DFT results

Formula  Space group  Case  Method  Lowest optical phonon frequency at Γ (imaginary shown as negative) [cm^-1]
TiHf3CN3  Amm2, #38  -  MACE-MPA-0 (machine-learned potential)  88.26
PdPt2IrSi4  Pm, #6  -  PBEsol  60.06
Sn2VTa  I4mm, #107  -  HISS  36.69
Ga4NAs2Sb  I-42m  at 0.5 GPa  PET-OMAD-S+D3(BJ) (machine-learned potential)  68.79